1. KMgSb in P4/nmm: PBE conventional cell volume (Z = 2) 195.2 Å³
2. PbZn4Se5 in Imm2: PET-OMat-S+D3(BJ) (machine-learned potential) conventional cell volume (20 atoms) 504.9 Å³
3. LaIr3Ge2 in P6/mmm: r2SCAN conventional cell volume 106.2 Å³, number of atoms in the cell 6
4. GaAl2NAs2 in Imm2: PBE conventional cell volume 224.7 Å³, number of formula units Z 2, volume per atom 18.72 Å³
5. HgSiS in Pmn21: LDA conventional cell volume 118.9 Å³, number of formula units Z 2, volume per atom 19.82 Å³
6. W4CoP in P4/mcc: PET-OMat-S (machine-learned potential) conventional cell volume 170.5 Å³, number of formula units Z 2, volume per atom 14.21 Å³
7. Al3In5 in Amm2: mBEEF conventional cell volume (16 atoms) 356.7 Å³
8. cubic perovskite LaTiO3: r2SCAN+rVV10 conventional cell volume 60.53 Å³, number of formula units Z 1
9. NaN3 in R-3m: r2SCAN conventional cell volume (hexagonal axes) 172.2 Å³, number of formula units Z 3
10. Ga4Sb3As in P3m1: r2SCAN conventional cell volume 218.5 Å³, number of formula units Z 1
11. YIn2Cu3O6 in C2/m: r2SCAN conventional cell volume 341.7 Å³, number of formula units Z 2
12. SnZn2O3 in P3m1: MACE-MPA-0 (machine-learned potential) conventional cell volume (12 atoms) 172.5 Å³, volume per atom 14.37 Å³
13. BiSCl in Pnma: r2SCAN+rVV10 conventional cell volume 321.8 Å³, number of formula units Z 4
14. In4GaP5 in Imm2: PET-OMAD-S (machine-learned potential) conventional cell volume 485.5 Å³, number of formula units Z 2
15. KTlRe2O8 in Pmn21: r2SCAN conventional cell volume (Z = 2) 417.1 Å³
16. Ba2Au2Zn in Immm: r2SCAN conventional cell volume 297.9 Å³, number of formula units Z 2
17. Ti3NbCu2 in P4/mmm: PET-OMat-S (machine-learned potential) conventional cell volume (Z = 1) 93.59 Å³
18. BaSr4Ca8 in C2/m: MACE-MPA-0 (machine-learned potential) conventional cell volume 1236 Å³, number of atoms in the cell 26
19. TaCo2Cu in Immm: HSE06 conventional cell volume (8 atoms) 96.84 Å³, volume per atom 12.11 Å³
20. PtPdSi2 in Pmc21: PBE conventional cell volume 121.8 Å³, number of atoms in the cell 8, volume per atom 15.22 Å³
21. MgCdSn2P2As2 in P1: r2SCAN conventional cell volume (8 atoms) 212.6 Å³
22. CdMoN2 in P63/mmc: LDA conventional cell volume 88.64 Å³, number of atoms in the cell 8
23. Si9Ge3N16 in P1: GFN1-xTB (tight binding) conventional cell volume (28 atoms) 330.2 Å³
24. InF3 in R-3c: r2SCAN conventional cell volume (hexagonal axes, 24 atoms) 355.4 Å³
25. Mg3Ni2Sn in Fd-3m: r2SCAN+rVV10 conventional cell volume (Z = 16) 1613 Å³, volume per atom 16.80 Å³
26. Ni4O5 in I4/m: r2SCAN+U conventional cell volume 171.0 Å³, number of formula units Z 2
27. AlP in R-3m: PET-OMAD-S (machine-learned potential) conventional cell volume (hexagonal axes, 12 atoms) 251.8 Å³
28. AgSiTe2 in P43212: r2SCAN+rVV10 conventional cell volume (Z = 16) 1888 Å³
29. NaCuMgSnSe4 in I-4: HISS conventional cell volume (16 atoms) 426.5 Å³, volume per atom 26.66 Å³
30. LaHfBiO6 in P312: SevenNet-l3i5 (machine-learned potential) conventional cell volume (Z = 1) 139.5 Å³
31. GeSi4 in C2/m: PBE conventional cell volume (20 atoms) 420.1 Å³
32. Zr2Zn2GaAl in P-6m2: r2SCAN conventional cell volume 103.5 Å³, number of formula units Z 1